Q: What does Boltzmann equation in PET-MAD, on a structure that the potential relaxed and DFT didn't give for alpha-Li2O (temperature: 300)?
A: The average κL at room temperature (MLIP, BTE) is 26.72 W/m-K, the κph at room temperature along the most thermally conductive direction, from the BTE using a machine learning potential (MLP) is 26.72 W/m-K, the κL along the lowest-κ direction at room temperature (MLIP, BTE) is 26.72 W/m-K, the κL,max/κL,min at room temperature (MLIP, BTE) is 1.00, the mean lattice contribution to the thermal conductivity at room temperature with all elements monoisotopic (Boltzmann equation, machine-learnt potential) is 28.02 W/m-K and the average phonon linewidth-to-frequency ratio at room temperature from the Boltzmann transport equation with a machine-learned interatomic potential is 1.63 %.

Q: What does Boltzmann equation in PET-MAD, on a structure that the potential relaxed and DFT didn't give for Pd3Pt3TeSe4S (space group P42, tetragonal) (temperature: 300)?
A: The average κL at room temperature (MLIP, BTE) is 3.90 W/m-K, the κph at room temperature along the most thermally conductive direction, from the BTE using a machine learning potential (MLP) is 4.01 W/m-K, the κL along the lowest-κ direction at room temperature (MLIP, BTE) is 3.68 W/m-K, the κL,max/κL,min at room temperature (MLIP, BTE) is 1.09, the mean lattice contribution to the thermal conductivity at room temperature with all elements monoisotopic (Boltzmann equation, machine-learnt potential) is 3.95 W/m-K and the average phonon linewidth-to-frequency ratio at room temperature from the Boltzmann transport equation with a machine-learned interatomic potential is 0.64 %.

Task: estimate the Boltzmann equation in PET-MAD, on a structure that the potential relaxed and DFT didn't result for Cu3NbTeSe3 (space group R3m, rhombohedral) (temperature: 300).
Answer: average κL at room temperature (MLIP, BTE) 5.31 W/m-K, κph at room temperature along the most thermally conductive direction, from the BTE using a machine learning potential (MLP) 5.32 W/m-K, κL along the lowest-κ direction at room temperature (MLIP, BTE) 5.30 W/m-K, κL,max/κL,min at room temperature (MLIP, BTE) 1.00, mean lattice contribution to the thermal conductivity at room temperature with all elements monoisotopic (Boltzmann equation, machine-learnt potential) 5.39 W/m-K and average phonon linewidth-to-frequency ratio at room temperature from the Boltzmann transport equation with a machine-learned interatomic potential 1.44 %

Measurements on MgAl2O4 (Fd-3m) find a thermal conductivity of 0.15 W/(cm K) (spinel, single crystal, 298 K).
Task: estimate the Boltzmann equation in PET-MAD, on a structure that the potential relaxed and DFT didn't result for MgAl2O4 (space group Fd-3m, cubic) (temperature: 300).
Answer: average κL at room temperature (MLIP, BTE) 33.72 W/m-K, κph at room temperature along the most thermally conductive direction, from the BTE using a machine learning potential (MLP) 33.72 W/m-K, κL along the lowest-κ direction at room temperature (MLIP, BTE) 33.72 W/m-K, κL,max/κL,min at room temperature (MLIP, BTE) 1.00, mean lattice contribution to the thermal conductivity at room temperature with all elements monoisotopic (Boltzmann equation, machine-learnt potential) 34.18 W/m-K and average phonon linewidth-to-frequency ratio at room temperature from the Boltzmann transport equation with a machine-learned interatomic potential 0.79 %

Q: What does Boltzmann equation in PET-MAD, on a structure that the potential relaxed and DFT didn't give for GaSi4C4N (space group R3m, rhombohedral) (temperature: 300)?
A: The average κL at room temperature (MLIP, BTE) is 158.43 W/m-K, the κph at room temperature along the most thermally conductive direction, from the BTE using a machine learning potential (MLP) is 199.40 W/m-K, the κL along the lowest-κ direction at room temperature (MLIP, BTE) is 76.47 W/m-K, the κL,max/κL,min at room temperature (MLIP, BTE) is 2.61, the mean lattice contribution to the thermal conductivity at room temperature with all elements monoisotopic (Boltzmann equation, machine-learnt potential) is 174.18 W/m-K and the average phonon linewidth-to-frequency ratio at room temperature from the Boltzmann transport equation with a machine-learned interatomic potential is 0.20 %.

Q: What does Boltzmann equation in PET-MAD, on a structure that the potential relaxed and DFT didn't give for CdGa2S4 (space group I-4) (temperature: 300)?
A: The average κL at room temperature (MLIP, BTE) is 7.31 W/m-K, the κph at room temperature along the most thermally conductive direction, from the BTE using a machine learning potential (MLP) is 7.37 W/m-K, the κL along the lowest-κ direction at room temperature (MLIP, BTE) is 7.28 W/m-K, the κL,max/κL,min at room temperature (MLIP, BTE) is 1.01, the mean lattice contribution to the thermal conductivity at room temperature with all elements monoisotopic (Boltzmann equation, machine-learnt potential) is 7.52 W/m-K and the average phonon linewidth-to-frequency ratio at room temperature from the Boltzmann transport equation with a machine-learned interatomic potential is 1.10 %.